Computed values

Crystal  Space group  Functional  Volume [Å³ per atom]
InTaI6  C2/m  r2SCAN+rVV10  40
Cd2Zn4Se3Te3  P3m1  DFT (LDA)  27
SrAg4Au  F-43m  DFT (r2SCAN)  21
InGa3P4  Amm2  DFT-PBEsol  21